First-principles data

With r2SCAN+rVV10 shifted to the HSE06 gap, we obtain for Ba8SrSb6 (R-3) a computed absorption onset relative to the band gap of 0.58 eV, an absorption threshold for vertical transitions at α = 10 μm⁻¹ of 1.62 eV, a direct optical absorption coefficient α at λ = 589 nm of 15 per μm and an ideal solar cell efficiency for a 0.5 μm thick absorber with direct absorption only of 13.6 %. With r2SCAN+rVV10, we obtain for C10H9O3N2Cl·H2O (P1) a formation energy relative to the convex hull of 255 meV per atom, a cohesive energy (E_coh) of 4.82 eV per atom and a density ρ of 1.64 g/cm3. With r2SCAN shifted to the HSE06 gap, we obtain for Li2PaSbO6 (R-3) an absorption threshold for vertical transitions at α = 1 μm⁻¹ of 5.29 eV, a computed absorption onset relative to the band gap of 0.44 eV, an absorption threshold for vertical transitions at α = 10 μm⁻¹ of 5.81 eV, a direct optical absorption coefficient α at λ = 589 nm of 0.00 per μm and an ideal solar cell efficiency for a 0.5 μm thick absorber with direct absorption only of 0.0 %. With DFT (r2SCAN), we obtain for germanium substituting for tin in Cu2CoSnSe4 (I-42m) (site fraction 1/4) a lattice constant a of 5.631 Å, a lattice parameter c of 11.24 Å, a ⟨d_NN⟩ (dopant site, 4-fold coordination) of 2.441 Å and a change in average atomic volume of -1.445 %. With DFT (r2SCAN), we obtain for VNiIr6 (Fmmm) a zz component of the V electric-field-gradient tensor in its principal axis system of 2.78 ×10²¹ V/m², a V quadrupolar asymmetry parameter η_Q of 0.65, a magnitude of the V quadrupole coupling constant of 3.50 MHz, a highest pure quadrupole resonance frequency of vanadium of 0.716 MHz, a zz component of the Ni electric-field-gradient tensor in its principal axis system of -2.47 ×10²¹ V/m² and a Ni quadrupolar asymmetry parameter η_Q of 0.63. With DFT (r2SCAN), we obtain for RuPd2Pt (P4mm) a formation energy from the elements of 0.04 eV per atom. With DFT (r2SCAN), we obtain for Ba3AlSn2 (Pnma) a 5d-projected local density of states at the Fermi level per eV per barium atom of 0.18, a 3p-projected local density of states at the Fermi level per eV per aluminum atom of 0.11, a 5s-projected local density of states at the Fermi level per eV per tin atom of 0.009 and a 5p-projected local density of states at the Fermi level per eV per tin atom of 0.20. With DFT (r2SCAN), we obtain for Bi2Si3O9 (P63/m) a vibrational contribution to the free energy at 50 K of 84 meV per atom, a vibrational contribution to the free energy at 100 K of 82 meV per atom, a vibrational contribution to the free energy at 200 K of 73 meV per atom, a vibrational contribution to the free energy at 298 K of 57 meV per atom, a vibrational contribution to the free energy at 600 K of -25 meV per atom and a vibrational contribution to the free energy at 1000 K of -185 meV per atom. Calculations on a (110)-oriented B3 MgSe surface with r2SCAN+rVV10 yield a valence band maximum below the vacuum level of 6.47 eV. With r2SCAN+U+rVV10, we obtain for Cs2WCl2F4 (C2/m) a W-projected spin moment magnitude from a calculation with spin-orbit coupling of 0.87 μB. Calculations on AuAlSe2 (P4_2/m) with r2SCAN+rVV10 yield a √⟨u²⟩ per Cartesian component for Au at 298 K of 0.160 Å, a √⟨u²⟩ per Cartesian component for Al at 298 K of 0.150 Å and a √⟨u²⟩ per Cartesian component for Se at 298 K of 0.149 Å. Calculations on a neutral native germanium interstitial in BaAuGe (P6_3/mmc) (24-atom host supercell, chemical potentials taken from the elemental phases) with DFT (PBEsol) (remark: doubtful) yield a formation energy of 0.14 eV. With DFT (r2SCAN), we obtain for RaEuHfSnO6 (F-43m) a Eu-projected spin moment magnitude from a calculation with spin-orbit coupling of 6.87 μB and a net μ_spin (SOC) of 6.98 μB per formula unit. With DFT (r2SCAN), we obtain for Sr3Tm2Ge3O12 (Ia-3d) a B_0 of 119 GPa. With DFT (r2SCAN), we obtain for Sc2Nb (C2/m) an elastic constant C44 of 27.7 GPa, an elastic constant C55 of 47.9 GPa, an elastic constant C66 of 28.0 GPa, an elastic constant C15 of -0.9 GPa, an elastic constant C25 of 6.1 GPa and an elastic constant C35 of 9.3 GPa. Calculations on the YPt3/GaN(0001) contact with r2SCAN with HSE06 band edges (remark: this method failed its lab check) yield a Schottky barrier to the conduction band of 1.32 eV and a Schottky barrier to the valence band of 1.84 eV. Calculations on fluorine substituting for oxygen in Cu2InGaO4 (P-3m1) (2d position, fractional coordinates 1/3, 2/3, 0.42, growth conditions that best promote this defect) with r2SCAN with HSE06 band edges yield an energy of formation for net charge +1 with the electron chemical potential at the VBM of 0.29 eV and an energy of formation for net charge 0 with the electron chemical potential at the VBM of 2.08 eV. Calculations on Sr2ZnO3 (Immm) with DFT (r2SCAN) yield a valence-band separation E_v1 − E_v2 of 0.94 eV. Calculations on Co4AlIn2Ge (Pmmm) ((001) in-plane biaxial strain of +1.5%) with r2SCAN+rVV10 yield a computed energy band gap of 0.00 eV. Calculations on FeRh4AgGa2 (P4/mmm) with DFT (r2SCAN) yield a shortest Fe–Rh bond length of 2.58 Å, a shortest Rh–Ga bond length of 2.58 Å and a shortest Rh–Ag bond length of 2.68 Å. Calculations on Tl2SrZrSe4 (P2/m) with r2SCAN+rVV10 yield a conduction-band effective mass of 0.78 m₀. Calculations on Th3P4-type Th3As4 with r2SCAN+rVV10 yield an average volume of thorium atoms by Bader partitioning of 22.1 Å^3 and an average volume of arsenic atoms by Bader partitioning of 27.1 Å^3. With DFT (r2SCAN), we obtain for Zr3ON (R-3) a formation energy from the elements of -1.95 eV per atom. With DFT (PBEsol), we obtain for TlRhSe2 (R-3m) a density of states N(E) averaged over approximately E_F ± 0.2 eV of 0.459 states/eV per atom, an average band velocity magnitude at E_F of 3.878 10⁵ m/s, a G_VRH of 20.81 GPa, a modulus of elasticity (Hill average) of 56.12 GPa, a c11 of 117.0 GPa and a c12 of 46.50 GPa.